According to r²SCAN shifted to the HSE06 gap + spin-orbit coupling, At6Cs2LiSc [Fm-3m] has a direct optical absorption coefficient α at λ = 589 nm of 0.00 per μm and a η_max of an ideal 0.5 μm thick solar cell (direct transitions only) of 15.2 %.
According to r²SCAN shifted to the HSE06 gap, La2Np2O7 [Fd-3m] has a direct optical absorption coefficient α at λ = 589 nm of 0.00 per μm and a η_max of an ideal 0.5 μm thick solar cell (direct transitions only) of 8.6 %.
According to r²SCAN shifted to the HSE06 gap, cubic perovskite BaO3Pa has a direct optical absorption coefficient α at λ = 589 nm of 7.1 per μm and a η_max of an ideal 0.5 μm thick solar cell (direct transitions only) of 20.9 %.
At the r²SCAN+rVV10 shifted to the HSE06 gap level, K2PRb [Fm-3m] shows a direct optical absorption coefficient α at λ = 589 nm of 3.9 per μm and a η_max of an ideal 0.5 μm thick solar cell (direct transitions only) of 24.0 %.
According to r²SCAN shifted to the HSE06 gap, half-Heusler BiHoNi has a direct optical absorption coefficient α at λ = 589 nm of 50 per μm and a η_max of an ideal 0.5 μm thick solar cell (direct transitions only) of 2.7 %.
According to r²SCAN shifted to the HSE06 gap, antifluorite beryllium carbide has a direct optical absorption coefficient α at λ = 589 nm of 0.00 per μm and a η_max of an ideal 0.5 μm thick solar cell (direct transitions only) of 0.0 %.
According to r²SCAN shifted to the HSE06 gap + spin-orbit coupling, BiK2Rb [Fm-3m] has a direct optical absorption coefficient α at λ = 589 nm of 23 per μm and a η_max of an ideal 0.5 μm thick solar cell (direct transitions only) of 10.2 %.
According to r²SCAN shifted to the HSE06 gap, GdNiSb [F-43m] has a direct optical absorption coefficient α at λ = 589 nm of 51 per μm and a η_max of an ideal 0.5 μm thick solar cell (direct transitions only) of 5.0 %.